DFT results

* As1 Au1 Cu14 (Amm2, No. 38): r2SCAN ΔHf 0.05 eV per atom
* Al1 Hf1 Ir1 (F-43m, No. 216): HSE06 (remark: doubtful: it includes the strain energy of another functional's geometry) ΔHf -0.80 eV per atom
* Co2 Rh1 Ti3 (P4/mmm, No. 123): r2SCAN ΔHf -0.54 eV per atom
* Ba2 Pb1 S6 U1 (C2/m, No. 12): r²SCAN+rVV10 ΔHf -1.69 eV per atom
* As1 Ge1 K1 Se3 (P21/m, No. 11): r²SCAN+rVV10 ΔHf -0.52 eV per atom
* Mo6 Si1 Sn1 (P4/mmm, No. 123): LDA (remark: doubtful: it includes the strain energy of another functional's geometry) ΔHf 0.09 eV per atom
* Li2Tl2PuSe4 (C2/m): r²SCAN+rVV10 ΔHf -1.15 eV per atom
* SrPdSn3 (I4mm): AM05 ΔHf -0.60 eV per atom
* Nb1 Se6 Sn3 Ta2 (P-62m, No. 189): HSE06 ΔHf -0.71 eV per atom
* Cl5 H1 Na6 (C2/m, No. 12): r2SCAN ΔHf -1.77 eV per atom
* ScInTeSe (R3m): r²SCAN+rVV10 ΔHf -1.16 eV per atom
* Ag3 Cu4 (C2/m, No. 12): r2SCAN ΔHf 0.08 eV per atom
* MgAl2Se2Te2 (C2): LDA (remark: doubtful: it includes the strain energy of another functional's geometry) ΔHf -0.73 eV per atom
* β-CdIn2Se4 (I-4, No. 82): r²SCAN+rVV10 ΔHf -0.71 eV per atom
* As1 Au1 Sc4 Te2 (P2/m, No. 10): r2SCAN ΔHf -1.23 eV per atom
* Fe1 Mg3 Pt4 (P4/mmm, No. 123): r2SCAN ΔHf -0.75 eV per atom
* Ta3.75V1.25Ge3 (I4/mcm, No. 140), random alloy: r2SCAN ΔHf -0.38 eV per atom
* Ba2 Cu1 Se3 (P21/c, No. 14), NM calculation: r2SCAN ΔHf -1.60 eV per atom
* Ca1 Hf1 Se3 (P-1, No. 2): HSE06 ΔHf -1.65 eV per atom
* Cs1 Pb1 Rb1 S4 Th1 (P2/m, No. 10): MACE-MPA-0+D3(BJ) (machine-learned potential) ΔHf -1.52 eV per atom
* Cs3 F3 Mo2 O6 (P63/mmc, No. 194): r2SCAN ΔHf -2.55 eV per atom
* Sc2TiN (Immm): HSE06 (remark: doubtful: it includes the strain energy of another functional's geometry) ΔHf -1.02 eV per atom
* Co2Pd2Pt5 (P-1): r2SCAN ΔHf -0.07 eV per atom
* CsCe(BN2)(CN2) (P-1): r2SCAN ΔHf -0.90 eV per atom
* CoPd2Pt5 (Fmmm): r2SCAN ΔHf -0.08 eV per atom
* Na2MnO2 (C2/c): r²SCAN+U ΔHf -1.68 eV per atom
* Ca4 Li3 Na1 Sn4 Tl4 (P-43m, No. 215): r²SCAN+D3(BJ)-ATM ΔHf -0.48 eV per atom
* C22H12S4 (P-1, No. 2): PBEsol+D3(BJ) (remark: doubtful: it includes the strain energy of another functional's geometry) ΔHf 0.06 eV per atom
* Ba7 Ca1 Cr8 F40 (P1, No. 1): r²SCAN+U ΔHf -3.60 eV per atom
* S1 Se1 (P3221, No. 154): HSE06+D3 ΔHf 0.05 eV per atom
* B2 Ho1 (P6/mmm, No. 191): r2SCAN ΔHf -0.69 eV per atom
* Mo1 Nb4 W1 (Cmmm, No. 65): r2SCAN ΔHf -0.06 eV per atom